First-principles data

Calculations on a (001) slab of Ca1 Ni2 P2 (space group I4/mmm) (top layer a half layer of Ca, then P) with DFT-r2SCAN yield an electron work function of 2.49 eV.